Sc4In2O in #139 by DFT (r2SCAN) => free path beyond which half of the heat is carried at 300 K by the Boltzmann equation in r2SCAN 44.5 nm, share of the heat-carrying phonons' scattering that is by four-phonon collisions at 300 K by the Boltzmann equation in r2SCAN 8.9 %